DFT results

With DFT (r2SCAN), we obtain for a silicon atom occupying an antimony lattice site (Si_Sb) in trigonal PdPtSb2 (P-3m1) (on 1 of 18 sublattice sites) a lattice constant a of 4.094 Å, a lattice constant c of 5.657 Å, an average distance from the dopant site to its 6 nearest neighbors of 2.458 Å and a per-atom volume change ΔV/V_0 of -1.214 %.